DFT results

## Rb<sub>3</sub>SbO<sub>2</sub>Cl<sub>4</sub> in P4/mbm
r2SCAN+rVV10 results
density: 3.87 g/cm^3
energy relative to the most stable decomposition products: 68 meV atom⁻¹
E<sub>coh</sub> per atom: 3.48 eV/atom

## Ho<sub>2</sub>PbS<sub>4</sub> in Pnma
r2SCAN+rVV10 results
density: 6.58 g/cm^3
energy relative to the most stable decomposition products: 1 meV atom⁻¹

## FeCuKF<sub>6</sub> in P2<sub>1</sub>/c
DFT-r2SCAN results
density: 3.64 g/cm^3
energy relative to the most stable decomposition products: 8 meV atom⁻¹
E<sub>coh</sub> per atom: 4.12 eV/atom

## Zn<sub>3</sub>Ba<sub>2</sub>As<sub>2</sub>O<sub>2</sub> in I4/mmm
DFT-r2SCAN results
density: 6.26 g/cm^3
energy relative to the most stable decomposition products: 6 meV atom⁻¹
E<sub>coh</sub> per atom: 3.68 eV/atom

## NaBaGdWO6 in F-43m
DFT-r2SCAN results
density: 6.78 g/cm^3
energy relative to the most stable decomposition products: 50 meV atom⁻¹
E<sub>coh</sub> per atom: 6.10 eV/atom

## TmHg2 in P6/mmm
DFT-r2SCAN results
density: 13.74 g/cm^3
energy relative to the most stable decomposition products: 23 meV atom⁻¹
DOS at the Fermi level: 0.53 per eV per atom

## Bi2Ge2Te5 in C2/m
r2SCAN+D4 results
density: 6.81 g/cm^3
energy relative to the most stable decomposition products: 29 meV atom⁻¹
measured: Bi2Ge2Te5 (trigonal, P-3m1): density = 7.17 g/cm³ (293 K, from X-ray cell)

## matlockite-type lead bromofluoride
r2SCAN+rVV10 results
density: 7.74 g/cm^3
energy relative to the most stable decomposition products: -44 meV atom⁻¹
E<sub>coh</sub> per atom: 3.71 eV/atom

## RhLaP in I4<sub>1</sub>md
DFT-r2SCAN results
density: 7.35 g/cm^3
E<sub>coh</sub> per atom: 5.65 eV/atom
DOS at the Fermi level: 0.49 per eV per atom

## CoRb<sub>2</sub>Br<sub>4</sub> in P2<sub>1</sub>/m
r2SCAN+U results
density: 3.62 g/cm^3
energy relative to the most stable decomposition products: -14 meV atom⁻¹

## TaTe in R3m
DFT-r2SCAN results
density: 10.08 g/cm^3
E<sub>coh</sub> per atom: 5.26 eV/atom
DOS at the Fermi level: 0.26 per eV per atom

## Rh<sub>4</sub>InLiO<sub>8</sub> in F-43m
DFT-r2SCAN results
density: 6.79 g/cm^3
energy relative to the most stable decomposition products: 5 meV atom⁻¹
E<sub>coh</sub> per atom: 4.67 eV/atom

## CsPbO<sub>4</sub>C in C2
DFT-r2SCAN results
density: 4.14 g/cm^3
energy relative to the most stable decomposition products: 90 meV atom⁻¹
E<sub>coh</sub> per atom: 4.68 eV/atom

## SnTi<sub>3</sub>H<sub>2</sub> in P4<sub>2</sub>/mmc
DFT-r2SCAN results
density: 5.79 g/cm^3
energy relative to the most stable decomposition products: 5 meV atom⁻¹
E<sub>coh</sub> per atom: 4.14 eV/atom
DOS at the Fermi level: 0.66 per eV per atom

## BiPb<sub>3</sub>Cs<sub>3</sub> in Cm
DFT-r2SCAN results
density: 5.73 g/cm^3
E<sub>coh</sub> per atom: 2.23 eV/atom

## lithium titanium silicate (Li<sub>2</sub>TiSiO<sub>5</sub>) in P4/nmm
r2SCAN+U results
density: 3.10 g/cm^3
energy relative to the most stable decomposition products: -12 meV atom⁻¹